- ScHfV2O6 (P1): r2SCAN+U elastic constant (C44) 97.6 GPa, elastic constant (C55) 93.5 GPa, elastic constant (C66) 76.6 GPa, elastic constant (C14) -4.4 GPa, elastic constant (C15) 0.2 GPa, elastic constant (C16) -4.1 GPa
- Hf2NbCu (P4/mmm): r2SCAN (remark: elastically unstable) elastic constant (C11) 131 GPa, elastic constant (C12) 169 GPa, elastic constant (C13) 112 GPa, elastic constant (C33) 130 GPa, elastic constant (C44) 64.6 GPa, elastic constant (C66) 49.6 GPa
- Ni4IrCu (C2/m): r2SCAN elastic constant (C46) -34.4 GPa
- HoMnSi (Pnma): r2SCAN elastic constant (C11) 180 GPa, elastic constant (C12) 51.0 GPa, elastic constant (C13) 46.0 GPa, elastic constant (C22) 173 GPa, elastic constant (C23) 64.8 GPa, elastic constant (C33) 120 GPa
- Sr2Rh4InAs3 (P-4m2): r2SCAN elastic constant (C11) 160 GPa, elastic constant (C12) 77.9 GPa, elastic constant (C13) 100 GPa, elastic constant (C33) 176 GPa, elastic constant (C44) 52.0 GPa, elastic constant (C66) 46.6 GPa
- Rb2SiAs2 (Ibam): r2SCAN+rVV10 elastic constant (C11) 37.6 GPa, elastic constant (C12) 13.5 GPa, elastic constant (C13) 9.6 GPa, elastic constant (C22) 45.9 GPa, elastic constant (C23) 4.6 GPa, elastic constant (C33) 78.1 GPa
- Ca6Mg5Ga (Immm): r2SCAN elastic constant (C11) 60.1 GPa, elastic constant (C12) 23.5 GPa, elastic constant (C13) 2.1 GPa, elastic constant (C22) 37.2 GPa, elastic constant (C23) 25.0 GPa, elastic constant (C33) 57.4 GPa
- Ti6MnBi2 (P-62m): r2SCAN elastic constant (C11) 173 GPa, elastic constant (C12) 84.8 GPa, elastic constant (C13) 68.0 GPa, elastic constant (C33) 115 GPa, elastic constant (C44) 70.4 GPa
- EuIrGe3 (I4mm): r2SCAN elastic constant (C11) 176 GPa, elastic constant (C12) 51.6 GPa, elastic constant (C13) 72.2 GPa, elastic constant (C33) 175 GPa, elastic constant (C44) 43.1 GPa, elastic constant (C66) 45.4 GPa
- La6GaSb2 (P-62m): r2SCAN+rVV10 elastic constant (C11) 83.6 GPa, elastic constant (C12) 38.8 GPa, elastic constant (C13) 32.5 GPa, elastic constant (C33) 70.8 GPa, elastic constant (C44) 30.5 GPa
- dibarium diphosphate (P1): r2SCAN elastic constant (C44) 32.7 GPa, elastic constant (C55) 21.7 GPa, elastic constant (C66) 41.8 GPa, elastic constant (C14) -2.4 GPa, elastic constant (C15) -7.9 GPa, elastic constant (C16) 4.1 GPa
- LaRuPF (P4/nmm): r2SCAN elastic constant (C11) 247 GPa, elastic constant (C12) 83.5 GPa, elastic constant (C13) 95.2 GPa, elastic constant (C33) 158 GPa, elastic constant (C44) 64.9 GPa, elastic constant (C66) 103 GPa
- Ca2V3O8 (C2/m): r2SCAN+U elastic constant (C46) 2.9 GPa